compound & symmetry & case & method & Cu solution enthalpy [eV] & solution enthalpy ΔH_sol of Cu at the solid solubility limit [eV] & volume change per Cu solute atom [Å3] & change in heat of solution ΔH_sol on going from the elemental reference to saturation [eV] \\
\hline
HfTi2TaNbC4N & Cm & Cu in dilute solid solution & DFT-r2SCAN & 2.77 & 2.77 & 1.3 & 0.00 \\